First-principles data

potassium germyl in #11
functional: r2SCAN shifted to the HSE06 gap
refractive index at 589 nm normal to the ab plane: 2.00
nb(589 nm): 2.04
na(589 nm): 2.06

gallium monoxide in #71
functional: r²SCAN
average longitudinal optical (LO) phonon energy: 64 meV

UN2 in Fm-3m
functional: HSE06 + spin-orbit coupling
σ/τ at zero doping and T = 900 K: 0.011 ×10¹⁸ per Ω m s

Ti2Pd2Sn in #166
functional: r²SCAN
calculated energy gap including spin-orbit interaction: 0.00 eV

InSb3Se6 in #11
functional: r2SCAN+rVV10
crystallographic density Dx: 5.75 g/cm^3
energy above the convex hull of competing phases: 12 meV per atom
cohesive energy (E_coh): 3.10 eV per atom

amorphous Al67La33 oxynitride with 38% N
functional: r2SCAN+rVV10
remark: a learned potential made the glass
mass density ρm: 4.50 g/cm^3

SnGe3O8 in Immm, interstitial H
functional: r2SCAN with HSE06 band edges
ε(+1/0) − Ev: 3.26 eV
donor ionization energy (+1/0): 0.02 eV

CaAu4In2Al in R-3m
functional: r²SCAN
ε2 at 3 eV excluding the intraband (Drude) term: 7.3
ε2 at 5 eV excluding the intraband (Drude) term: 3.8

Mn2SSe2, 2D slab, two layers, parallel, Se over S
functional: rVV10
work function Φ: 5.42 eV

yttrium oxycarbonate in #63, at 300 K
functional: r²SCAN
intragrain lattice thermal conductivity along a for a grain size of 100 nm: 3.0 W/m·K
b-axis κph within one 100 nm crystallite: 2.6 W/m·K
grain-interior phonon thermal conductivity parallel to c at 100 nm grain size: 3.1 W/m·K

Ta2Fe3Ga in #194
functional: r²SCAN
maximum local magnetic moment: 2.23 μ_B
Js: 0.00 T
magnitude of the spin polarization at the Fermi level: 0.00 %
energy of the lowest non-ferromagnetic order relative to the ferromagnetic state: -21 meV per magnetic atom

ReMn2B in #63
functional: r²SCAN
net spin moment: 0.00 μB per atom